DFT results

Calculations on CoO6Sc3 (space group R-3) with r2SCAN+rVV10 yield a conventional cell volume (hexagonal axes, Z = 6) of 653.4 Å³.
Calculations on CrNbO4 (space group I-4m2) with MACE-MPA-0 (machine-learned potential) yield a conventional cell volume of 150.7 Å³ and a number of formula units Z of 2.